DFT results

At the PET-MAD-S 1.6+D3(BJ) (machine-learned potential) level, H (P6_3/mmc, no. 194) shows a volume of the conventional unit cell (4 atoms) of 52.77 Å³. At the r2SCAN+D3(BJ) level, Hf2ZrSSe5 (P3m1) shows a volume of the conventional unit cell (Z = 1) of 223.5 Å³. According to HSE06, CdKSbI5Br (P1, no. 1) has a volume of the conventional unit cell of 396.2 Å³ and a number of formula units Z of 1. At the r2SCAN level, PbHf3O8 (Immm, no. 71) shows a volume of the conventional unit cell of 310.3 Å³ and a number of atoms in the cell of 24. At the r2SCAN+rVV10 level, PuRhBi (Pnma) shows a volume of the conventional unit cell of 273.6 Å³ and a number of atoms in the cell of 12. At the HSEsol+SOC level, Nb6Mg3Ag (Amm2) shows a volume of the conventional unit cell of 369.6 Å³ and a number of formula units Z of 2. At the r2SCAN level, RuTcTiSb (F-43m, no. 216) shows a volume of the conventional unit cell (16 atoms) of 246.1 Å³ and a volume per atom of 15.38 Å³. According to HSE06, Ga2Fe (Pmmm, no. 47) has a volume of the conventional unit cell (Z = 1) of 49.52 Å³ and a volume per atom of 16.51 Å³. According to r2SCAN, Re2YBC (Cmcm, no. 63) has a volume of the conventional unit cell (Z = 4) of 274.4 Å³. At the PBEsol level, Ti2TaNbN4 (P3m1) shows a volume of the conventional unit cell of 98.82 Å³ and a number of formula units Z of 1. At the r2SCAN+rVV10 level, VBa2KO5 (I4/mcm, no. 140) shows a volume of the conventional unit cell of 621.0 Å³, a number of atoms in the cell of 36 and a volume per atom of 17.25 Å³. At the HSE06 level, Fe2C (I4/mcm) (remark: doubtful) shows a volume of the conventional unit cell of 113.3 Å³, a number of formula units Z of 4 and a volume per atom of 9.442 Å³. According to r2SCAN+rVV10, NiCoTaTe2 (Pnma) has a volume of the conventional unit cell of 393.8 Å³ and a number of atoms in the cell of 20. At the PBE+U level, Fe3Li2O5 (P1, no. 1) shows a volume of the conventional unit cell of 193.4 Å³ and a number of formula units Z of 2. According to r2SCAN, GaSc2AuO5 (P-6m2, no. 187) has a volume of the conventional unit cell (9 atoms) of 110.7 Å³. According to HSE06, TiHf2C2 (R-3m, no. 166) has a volume of the conventional unit cell (hexagonal axes, 15 atoms) of 208.0 Å³ and a volume per atom of 13.87 Å³.